ilmenite TiNiO3 (R-3, rhombohedral)
functional: r2SCAN with the gap of HSE06, with independent particles
extinction coefficient k of the film at 193 nm: 1.00
optical constant n of the film at a wavelength of 193 nm: 2.36
thickness for OD 3 at 193 nm: 104 nm

In3Sr7N2 (Cmmm, orthorhombic)
functional: r2SCAN, with independent particles
extinction coefficient k of the film at 193 nm: 1.12
optical constant n of the film at a wavelength of 193 nm: 0.81